{"compound": "SnRh2Ti", "space_group": "I4/mmm, tetragonal", "method": "r²SCAN", "unit cell volume [Å³]": 124.1, "number of atoms in the cell": 8, "volume per atom [Å³]": 15.51}
{"compound": "neodymium ditelluride (NdTe2)", "space_group": "P4/nmm, tetragonal", "method": "MS2", "unit-cell volume (6 atoms) [Å³]": 179.4, "volume per atom [Å³]": 29.90}